Simulation summary

Ni3RuSi8 (Pm-3m) | GFN1-xTB (tight binding) | cell volume (Z = 1) 181.6 Å³
VCrGeC (P-3m1) | GGA-PBEsol | unit cell volume 89.44 Å³ | number of atoms in the cell 8 | volume per atom 11.18 Å³
Sr2MgIrO6 (I4/m) | r2SCAN meta-GGA | cell volume V (Z = 2) 244.8 Å³
FeVO(PO4) (C2/c) | r2SCAN+U | volume of the unit cell 358.4 Å³ | number of formula units Z 4
B2 MgAg (Pm-3m) | optB86b-vdW | volume of the conventional unit cell 35.92 Å³ | number of formula units Z 1
GdZnSn (P3m1) | r2SCAN meta-GGA | unit cell volume (Z = 1) 71.58 Å³
Y5PdGa2 (Pbam) | r2SCAN meta-GGA | unit cell volume 410.6 Å³ | number of formula units Z 2 | volume per atom 25.66 Å³
In3GaTe2Se2 (C2) | GGA-PBEsol | volume of the unit cell 441.2 Å³ | number of formula units Z 2
Cs2MnCl5Br (I4mm) | r2SCAN0 | conventional cell volume 555.8 Å³ | number of atoms in the cell 18
Mn2RhCu (Pmm2) | r2SCAN meta-GGA | unit cell volume 53.92 Å³ | number of formula units Z 1
ZrWV4 (F-43m) | GGA-PBEsol | cell volume V (Z = 4) 355.8 Å³
rock salt SrO (Fm-3m) | GGA-PBE | unit cell volume 140.9 Å³ | number of formula units Z 4